DFT results

crystal  symmetry  case  functional  remark  result
wurtzite GaN  -  manganese incorporated on the gallium sublattice next to the beryllium interstitial (Mn_Ga–Be_i)  HSE06  -  (+3/+2) thermodynamic transition level above the valence band edge 0.02 eV; (+3/+2) thermodynamic transition level below the conduction band edge 3.17 eV; (+2/+1) thermodynamic transition level above the valence band edge 0.71 eV; (+2/+1) thermodynamic transition level below the conduction band edge 2.49 eV
vacancy-ordered double perovskite Cs2TeI6  -  native iodine interstitial (I_i)  r2SCAN+rVV10 with HSE06 band edges  -  (+1/0) thermodynamic transition level above the valence band edge 1.18 eV; (+1/0) thermodynamic transition level below the conduction band edge 0.60 eV
silver magnesium indium fluoride (AgMgInF6)  No. 102  fluorine monovacancy (V_F), site 4c at 0.17 0.17 0.5  r2SCAN with HSE06 band edges  further charges may be stable  (+1/-1) thermodynamic transition level above the valence band edge 2.29 eV; (+1/-1) thermodynamic transition level below the conduction band edge 1.31 eV
hafnium tin sulfide (HfSnS3)  No. 62  hafnium monovacancy (V_Hf)  HSE06  further charges may be stable  (0/-2) thermodynamic transition level above the valence band edge 0.62 eV; (0/-2) thermodynamic transition level below the conduction band edge 1.05 eV; (-2/-4) thermodynamic transition level above the valence band edge 1.10 eV; (-2/-4) thermodynamic transition level below the conduction band edge 0.57 eV
silver zinc gallium sulfide (AgZn3GaS5)  No. 1  strontium incorporated on the silver sublattice (Sr_Ag), site 1a at 0 0 0  HSE06  -  (+1/0) thermodynamic transition level above the valence band edge 2.82 eV; (+1/0) thermodynamic transition level below the conduction band edge 0.04 eV; (0/-1) thermodynamic transition level above the valence band edge 2.85 eV; (0/-1) thermodynamic transition level below the conduction band edge 0.01 eV
barium terbium sulfide (BaTb2S4)  No. 62  barium monovacancy (V_Ba)  r2SCAN+rVV10 with HSE06 band edges  4f levels left out  (+2/0) thermodynamic transition level above the valence band edge 0.35 eV; (+2/0) thermodynamic transition level below the conduction band edge 2.23 eV; (0/-2) thermodynamic transition level above the valence band edge 0.60 eV; (0/-2) thermodynamic transition level below the conduction band edge 1.97 eV
tetragonal BaMoO4  -  molybdenum monovacancy (V_Mo)  r2SCAN with HSE06 band edges  -  (+2/+1) thermodynamic transition level above the valence band edge 1.42 eV; (+2/+1) thermodynamic transition level below the conduction band edge 4.16 eV; (+1/0) thermodynamic transition level above the valence band edge 3.13 eV; (+1/0) thermodynamic transition level below the conduction band edge 2.46 eV; (0/-1) thermodynamic transition level above the valence band edge 3.56 eV; (0/-1) thermodynamic transition level below the conduction band edge 2.03 eV
HP2-SiS2  -  boron incorporated on the silicon sublattice (B_Si), site 4e at 0.06 0.14 0.34  r2SCAN with HSE06 band edges  further charges may be stable  (0/-1) thermodynamic transition level above the valence band edge 1.16 eV; (0/-1) thermodynamic transition level below the conduction band edge 2.70 eV
Ga27As26N  No. 1  nitrogen monovacancy (V_N)  r2SCAN with HSE06 band edges  -  (+1/-1) thermodynamic transition level above the valence band edge 0.63 eV; (+1/-1) thermodynamic transition level below the conduction band edge 0.44 eV
magnesium phosphide (MgP4)  No. 14  phosphorus monovacancy (V_P), site 4e at 0.4 0.61 0.1  HSE06  -  (+1/0) thermodynamic transition level above the valence band edge 0.68 eV; (+1/0) thermodynamic transition level below the conduction band edge 0.53 eV; (0/-1) thermodynamic transition level above the valence band edge 0.80 eV; (0/-1) thermodynamic transition level below the conduction band edge 0.41 eV
K3B6O10Br  No. 160  selenium incorporated on the bromine sublattice (Se_Br)  HSE06  -  (+1/0) thermodynamic transition level above the valence band edge 0.76 eV; (+1/0) thermodynamic transition level below the conduction band edge 5.89 eV; (0/-1) thermodynamic transition level above the valence band edge 3.41 eV; (0/-1) thermodynamic transition level below the conduction band edge 3.24 eV
rubidium platinum chloride (Rb2PtCl6)  No. 225  platinum monovacancy (V_Pt)  r2SCAN+rVV10 with HSE06 band edges  -  (+2/+1) thermodynamic transition level above the valence band edge 0.51 eV; (+2/+1) thermodynamic transition level below the conduction band edge 2.64 eV; (+1/0) thermodynamic transition level above the valence band edge 0.89 eV; (+1/0) thermodynamic transition level below the conduction band edge 2.26 eV; (0/-1) thermodynamic transition level above the valence band edge 2.14 eV; (0/-1) thermodynamic transition level below the conduction band edge 1.02 eV
C18H32CdN6O8  No. 5  fluorine incorporated on the oxygen sublattice (F_O), site 4c at 0.07 0.29 0.31  HSE06  -  (+1/0) thermodynamic transition level above the valence band edge 3.51 eV; (+1/0) thermodynamic transition level below the conduction band edge 2.77 eV; (0/-1) thermodynamic transition level above the valence band edge 5.00 eV; (0/-1) thermodynamic transition level below the conduction band edge 1.28 eV
4H-SiC  No. 186  silicon-on-carbon antisite defect next to the nitrogen interstitial (Si_C–N_i)  HSE06  Si_C–N_i(+3) can rearrange into a lower defect; Si_C–N_i can rearrange into a lower defect  (+3/+1) thermodynamic transition level above the valence band edge 0.92 eV; (+3/+1) thermodynamic transition level below the conduction band edge 2.22 eV
Ruddlesden-Popper Sr2SnO4  I4/mmm  Sn on Sr's site  DD-RSH-CAM  further charges may be stable  (+2/0) thermodynamic transition level above the valence band edge 3.29 eV; (+2/0) thermodynamic transition level below the conduction band edge 2.75 eV
H-type La2Si2O7  No. 2  nitrogen incorporated on the oxygen sublattice (N_O), site 2i at 0.3 0.9 0.98  HSE06  -  (+3/+2) thermodynamic transition level above the valence band edge 1.42 eV; (+3/+2) thermodynamic transition level below the conduction band edge 5.46 eV; (0/-1) thermodynamic transition level above the valence band edge 2.15 eV; (0/-1) thermodynamic transition level below the conduction band edge 4.73 eV
ordered Hf0.5Zr0.5O2  No. 7  aluminum incorporated on the zirconium sublattice next to tantalum incorporated on the hafnium sublattice (Al_Zr–Ta_Hf), an ordered alloy  PBE0  some electrons of Al_Zr–Ta_Hf(-3) may be the host's own; some electrons of Al_Zr–Ta_Hf(-4) may be the host's own  (-3/-4) thermodynamic transition level above the valence band edge 5.63 eV
CaBi2O4  C2/c  Cl on O's site, site 8f at 0.1 0.06 0.28  HSE06  -  (+1/-1) thermodynamic transition level above the valence band edge 3.12 eV; (+1/-1) thermodynamic transition level below the conduction band edge 0.55 eV
PdSeO4  No. 15  oxygen monovacancy (V_O), site 8f at 0.18 0.08 0.78  HSE06  further charges may be stable  (0/-1) thermodynamic transition level above the valence band edge 2.25 eV; (0/-1) thermodynamic transition level below the conduction band edge 1.06 eV
tungsten sulfide (WS2)  No. 187  sulfur-on-tungsten antisite defect (S_W), site 2h at 1/3 2/3 0.32  DD-RSH-CAM  further charges may be stable  (0/-1) thermodynamic transition level above the valence band edge 1.10 eV; (0/-1) thermodynamic transition level below the conduction band edge 0.63 eV
MgSeO4  No. 62  copper incorporated on the magnesium sublattice (Cu_Mg)  HSE06  -  (-2/-3) thermodynamic transition level above the valence band edge 5.49 eV; (-2/-3) thermodynamic transition level below the conduction band edge 0.14 eV
Bi6ZnO7(PO4)2  No. 5  zinc monovacancy (V_Zn)  r2SCAN with HSE06 band edges  -  (+2/+1) thermodynamic transition level above the valence band edge 1.38 eV; (+2/+1) thermodynamic transition level below the conduction band edge 2.68 eV
SrAgSF  No. 129  lanthanum incorporated on the strontium sublattice (La_Sr)  HSE06  further charges may be stable; The perfect crystal gains by a distortion that a defect or a carrier set off in another calculation, so it is probably unstable at 0 K, and these numbers are for the undistorted form  (+1/0) thermodynamic transition level above the valence band edge 2.30 eV; (+1/0) thermodynamic transition level below the conduction band edge 0.01 eV
ZnSnAsP  No. 24  carbon incorporated on the arsenic sublattice (C_As)  DD-RSH-CAM  -  (0/-1) thermodynamic transition level above the valence band edge 0.02 eV; (0/-1) thermodynamic transition level below the conduction band edge 1.19 eV
amorphous ZrO2  -  nitrogen interstitial (N_i), mean over sites  r²SCAN  the same calculation in HSE06 failed its lab check; a learned potential made the glass  (+1/0) thermodynamic transition level above the valence band edge 1.65 eV; (0/-1) thermodynamic transition level above the valence band edge 1.74 eV; (-1/-2) thermodynamic transition level above the valence band edge 2.70 eV; (-2/-3) thermodynamic transition level above the valence band edge 1.77 eV; (+1/-1) thermodynamic transition level above the valence band edge 1.70 eV; (-1/-3) thermodynamic transition level above the valence band edge 2.24 eV
CsKZrS3  C2/c  Cr on Zr's site  HSE06  -  (+2/0) thermodynamic transition level above the valence band edge 0.65 eV; (+2/0) thermodynamic transition level below the conduction band edge 2.34 eV; (0/-1) thermodynamic transition level above the valence band edge 1.49 eV; (0/-1) thermodynamic transition level below the conduction band edge 1.51 eV; (-1/-2) thermodynamic transition level above the valence band edge 2.61 eV; (-1/-2) thermodynamic transition level below the conduction band edge 0.39 eV
T2-MgAl2C2  No. 164  aluminum monovacancy (V_Al)  HSE06  -  (-2/-3) thermodynamic transition level above the valence band edge 0.87 eV; (-2/-3) thermodynamic transition level below the conduction band edge 1.62 eV
Ge3Te2Se  No. 164  tellurium monovacancy (V_Te)  DD-RSH-CAM  further charges may be stable  (+2/0) thermodynamic transition level above the valence band edge 0.08 eV; (+2/0) thermodynamic transition level below the conduction band edge 0.16 eV
zinc telluride (ZnTe)  No. 216  fluorine incorporated on the tellurium sublattice (F_Te)  r2SCAN+rVV10 with HSE06 band edges  -  (+1/-1) thermodynamic transition level above the valence band edge 1.27 eV; (+1/-1) thermodynamic transition level below the conduction band edge 1.05 eV
mercury cadmium sulfide (HgCd2S3)  No. 9  sulfur monovacancy (V_S), site 4a at 0.37 0.42 0.12  HSE06  further charges may be stable  (+2/0) thermodynamic transition level above the valence band edge 1.11 eV; (+2/0) thermodynamic transition level below the conduction band edge 0.41 eV
spurrite Ca5Si2O8(CO3)  -  lanthanum incorporated on the calcium sublattice (La_Ca), site 4e at 0.04 0.06 0.26  HSE06  -  (+1/-1) thermodynamic transition level above the valence band edge 4.96 eV; (+1/-1) thermodynamic transition level below the conduction band edge 1.44 eV
CdGaSbSe  R3m  In on Cd's site  HSE06  -  (+1/0) thermodynamic transition level above the valence band edge 0.97 eV; (+1/0) thermodynamic transition level below the conduction band edge 0.00 eV